DFT results

Q: What does r2SCAN+U give for Ca3MgMnO6 [R-3c, rhombohedral]?
A: The vibrational entropy at 50 K is 4 J/(mol K), the vibrational entropy at 100 K is 34 J/(mol K), the vibrational entropy at 200 K is 118 J/(mol K), the vibrational entropy at 298 K is 195 J/(mol K), the vibrational entropy at 600 K is 362 J/(mol K) and the vibrational entropy at 1000 K is 496 J/(mol K).

Task: estimate the PBEsol+DMFT result for Ti4Pt2Si3Ge [Amm2, orthorhombic].
Answer: electronic specific heat coefficient 19.44 mJ/(mol K²)

Q: What does r2SCAN+rVV10 give for Th2PI2 [P-3m1, trigonal]?
A: The E above hull is 0.0 meV per atom, the E_coh per atom is 5.36 eV atom⁻¹, the density of states at the Fermi energy is 0.51 per eV per atom, the γ_bare is 6.05 mJ/(mol K²), the crystal density is 7.53 g/cm3 and the energy of formation including the spin-orbit interaction is -1.514 eV atom⁻¹.

Q: What does r2SCAN+U give for Cs2NiF6 [Fm-3m, cubic]?
A: The C_V at 50 K is 70.2 J/(mol K), the C_V at 100 K is 110.7 J/(mol K), the C_V at 200 K is 162.0 J/(mol K), the C_V at 298 K is 188.1 J/(mol K), the C_V at 600 K is 213.3 J/(mol K) and the C_V at 1000 K is 220.5 J/(mol K).

Q: What does r²SCAN give for TiIr3 [R-3m, rhombohedral]?
A: The isotropically averaged linear thermal expansion coefficient (TEC) at 300 K is 6.730 ×10⁻⁶ K⁻¹, the macroscopic Grüneisen parameter at 300 K is 2.333, the C_p at 300 K is 97.56 J/(mol K) and the 298.15 K entropy is 132.48 J/(mol K).

Q: What does r2SCAN+rVV10 give for CrTeS4 [P2/m, monoclinic]?
A: The E above hull is 48 meV per atom, the E_coh per atom is 3.49 eV atom⁻¹, the density of states at the Fermi energy is 0.07 per eV per atom, the γ_bare is 1.08 mJ/(mol K²), the crystal density is 4.04 g/cm3 and the energy of formation including the spin-orbit interaction is -0.386 eV atom⁻¹.

Q: What does r²SCAN give for Ca2Pt4Ga3Ge [P-4m2, tetragonal]?
A: The E above hull is 12 meV per atom, the E_coh per atom is 4.85 eV atom⁻¹, the density of states at the Fermi energy is 0.45 per eV per atom, the γ_bare is 10.6 mJ/(mol K²), the crystal density is 10.2 g/cm3 and the energy of formation including the spin-orbit interaction is -0.896 eV atom⁻¹.

Q: What does r²SCAN give for La12Cu10O31 [C2, monoclinic]?
A: The E above hull is 88 meV per atom, the E_coh per atom is 5.65 eV atom⁻¹, the density of states at the Fermi energy is 0.12 per eV per atom, the γ_bare is 14.3 mJ/(mol K²) and the crystal density is 6.14 g/cm3.

Q: What does r²SCAN give for AuSn with Zn on 5 of 10 Au sites and Ga on 5 of 10 Sn sites (remark: it fails the test of stability)?
A: The volume change relative to the constituent elements is 2.66 %, the formation energy is -0.105 eV/atom and the formation energy relative to competing phases is 0.061 eV/atom.

Q: What does r²SCAN give for Cu5ZnP [P4/mmm, tetragonal]?
A: The E above hull is 41 meV per atom, the E_coh per atom is 3.53 eV atom⁻¹, the density of states at the Fermi energy is 0.33 per eV per atom, the γ_bare is 5.46 mJ/(mol K²) and the crystal density is 7.81 g/cm3.

Q: What does harmonic phonons in HSE06 (as a correction to r2SCAN's) give for Li2SiS3 [Cmc21, orthorhombic]?
A: The S_vib (298 K, HSE06) is 138.6 J/(mol K), the harmonic vibrational specific heat C_v at T = 298 K calculated with HSE06 is 124.2 J/(mol K), the upper-to-lower edge frequency ratio of the lowest phonon band gap (HSE06, 1 if no gap) is 1.08, the highest Γ-point phonon frequency without LO-TO splitting (HSE06) is 598 cm⁻¹, the HSE06 imaginary soft-mode frequency (most negative value, 0 if none) is 0 cm⁻¹ and the lowest zone-center optical phonon frequency (HSE06, imaginary shown as negative) is 95 cm⁻¹.

Task: estimate the r²SCAN result for Hf4CuC3 [P63/mmc, hexagonal].
Answer: E above hull 86 meV per atom, E_coh per atom 7.33 eV atom⁻¹, density of states at the Fermi energy 0.39 per eV per atom, γ_bare 7.36 mJ/(mol K²), crystal density 12.13 g/cm3 and energy of formation including the spin-orbit interaction -0.806 eV atom⁻¹

Task: estimate the r²SCAN result for V2Ni9Sn [P4/mmm, tetragonal].
Answer: E above hull 34 meV per atom, E_coh per atom 4.70 eV atom⁻¹, density of states at the Fermi energy 0.70 per eV per atom, γ_bare 19.8 mJ/(mol K²), crystal density 9.04 g/cm3 and energy of formation including the spin-orbit interaction -0.160 eV atom⁻¹

Q: What does r²SCAN give for InN [F-43m]?
A: The isotropically averaged linear thermal expansion coefficient (TEC) at 300 K is 3.765 ×10⁻⁶ K⁻¹, the macroscopic Grüneisen parameter at 300 K is 0.764, the C_p at 300 K is 39.02 J/(mol K) and the 298.15 K entropy is 44.96 J/(mol K).
Measurements on InN (P63mc) find a heat capacity of 41.2 J/(mol K) (298 K) and a standard entropy of 10.4 cal/(mol K) (298.15 K). Measurements on InN (wurtzite, P63mc) find a linear thermal expansion coefficient of 3.8 10⁻⁶/K (298 K).

Q: What does PBEsol+DMFT give for a (001) slab of Ir2RhAl8 (about 11 Å thick, orientation given in the ordered crystal's axes, with titanium in place of the outermost aluminum)?
A: The electronic specific heat coefficient is 38.32 mJ/(mol K²).

Q: What does PBEsol+DMFT give for Ti3O [R-3c, rhombohedral] (constrained to the Zr3O lattice)?
A: The electronic specific heat coefficient is 9.016 mJ/(mol K²).